First-principles data

| compound | symmetry | method | result |
|---|---|---|---|
| Hf3ZrCN3 | Pm | PET-OMAD-S (machine-learned potential) | cell volume V (8 atoms) 93.50 Å³ |
| AgCu<sub>8</sub> | R-3 | r²SCAN+D4 | unit cell volume (hexagonal axes) 323.0 Å³; number of atoms in the cell 27; volume per atom 11.96 Å³ |
| YTiPt<sub>6</sub> | P4/mmm | DFT (r2SCAN) | cell volume V (8 atoms) 128.9 Å³ |
| TaFeNi<sub>2</sub> | P4/mmm | DFT (PBEsol) | unit cell volume (Z = 1) 47.38 Å³ |
| tin sesquiselenide | Pnma | HSE06+D3 | unit cell volume 501.8 Å³; number of atoms in the cell 20; volume per atom 25.09 Å³ |
| In2CTe | R3m | DFT (PBE) | volume of the conventional unit cell (hexagonal axes, Z = 3) 305.4 Å³ |
| tetragonal sodium borohydride | P4<sub>2</sub>/nmc | DFT (PBEsol) | volume of the unit cell (Z = 2) 106.2 Å³; volume per atom 8.854 Å³ |
| zinc-blende SiGe | - | DFT (PBE) | unit cell volume 176.5 Å³; number of formula units Z 4; volume per atom 22.06 Å³ |